{"formula": "ScGa₃N₄", "sg": "Pmn2₁, No. 31", "xc": "r²SCAN", "magnetic moment per formula unit [μB]": 0.00}
{"formula": "β-ZrSi", "sg": "Cmcm, No. 63", "xc": "PBE", "magnetic moment per formula unit [μB]": 0.00}
{"formula": "V₂AsPO₈", "sg": "I4̄, No. 82", "xc": "PBEsol+U", "remark": "another spin order may be lower", "magnetic moment per formula unit [μB]": 4.00}
{"formula": "ZnSO₄", "sg": "Cmcm, No. 63", "xc": "r2SCAN+rVV10", "magnetic moment per formula unit [μB]": 0.00}
{"formula": "Ta₄NiC₃", "sg": "P6₃/mmc, No. 194", "xc": "PBE", "magnetic moment per formula unit [μB]": 0.00}
{"formula": "FeNiP", "sg": "P-62m", "xc": "BEEF-vdW", "remark": "other calculations of this phase find no net moment", "magnetic moment per formula unit [μB]": 1.30}
{"formula": "Mg₂SeS", "sg": "R3̄m, No. 166", "xc": "r2SCAN+rVV10", "magnetic moment per formula unit [μB]": 0.00}
{"formula": "MnRhAl2", "sg": "I4/mmm", "xc": "r²SCAN", "magnetic moment per formula unit [μB]": 0.00}
{"formula": "MnFe₂O₄", "sg": "Imma, No. 74", "xc": "PBE+U", "magnetic moment per formula unit [μB]": 5.00}
{"formula": "zinc blende MnSe", "sg": "F4̄3m, No. 216", "xc": "HSE06", "magnetic moment per formula unit [μB]": 0.00}
{"formula": "Co₂PdPt₆", "sg": "C2/m, No. 12", "xc": "r²SCAN", "magnetic moment per formula unit [μB]": 6.51}
{"formula": "3R-CuAlO₂", "xc": "PBE", "magnetic moment per formula unit [μB]": 0.00}
{"formula": "Sc₂GeS₄", "sg": "Ima2, No. 46", "xc": "r²SCAN", "magnetic moment per formula unit [μB]": 0.00}
{"formula": "BaCoF₆", "sg": "R3̄m, No. 166", "xc": "PBEsol", "remark": "other calculations of this phase find no net moment", "magnetic moment per formula unit [μB]": 1.00}
{"formula": "Ni₄Mn₃SnO₁₂", "sg": "Im3̄, No. 204", "xc": "PBE+U", "remark": "another spin order may be lower", "magnetic moment per formula unit [μB]": 16.72}
{"formula": "SmIn4Te5", "sg": "R-3m", "xc": "r²SCAN", "remark": "4f moments left out", "magnetic moment per formula unit [μB]": 0.00}
{"formula": "BeMn3Te4", "sg": "P3m1", "xc": "MGGAC", "remark": "not the ground state", "magnetic moment per formula unit [μB]": 15.00}
{"formula": "CrO2H", "sg": "Pnnm", "xc": "PBE", "magnetic moment per formula unit [μB]": 0.00}
{"formula": "RbMnH₃", "sg": "Pm3̄m, No. 221", "xc": "PW91", "magnetic moment per formula unit [μB]": 0.00}
{"formula": "YSc2Zr", "sg": "R-3m", "xc": "r²SCAN", "magnetic moment per formula unit [μB]": 0.00}
{"formula": "Li₂ScMnSe₄", "sg": "P2/m, No. 10", "xc": "MGGAC", "magnetic moment per formula unit [μB]": 4.00}
{"formula": "Lu(OH)₂Cl", "sg": "P2₁/m, No. 11", "xc": "r2SCAN+D4", "magnetic moment per formula unit [μB]": 0.00}
{"formula": "NiAgF₄", "sg": "Cmmm, No. 65", "xc": "PBEsol+SOC", "magnetic moment per formula unit [μB]": 1.08}
{"formula": "ScHfV₂O₆", "sg": "P1, No. 1", "xc": "r2SCAN+U", "magnetic moment per formula unit [μB]": 0.00}